Calculated properties

cubic Al in Fm-3m was studied in PET-OMAD-S (machine-learned potential), where its unit-cell volume equals 64.72 Å³, its number of atoms in the cell equals 4 and its volume per atom equals 16.18 Å³. CsRbIn2O2 in P1 was studied in MACE-MPA-0 (machine-learned potential), where its unit-cell volume equals 172.6 Å³ and its number of formula units Z equals 1. Within BEEF-vdW, orthorhombic TiTaNiSi3 in Amm2 is found to have a unit-cell volume (Z = 2) of 170.0 Å³. Within PET-MAD-S 1.6+D3(BJ) (machine-learned potential), CuPt-ordered InGaSb2 is found to have a unit-cell volume (hexagonal axes) of 377.3 Å³ and a number of formula units Z of 3.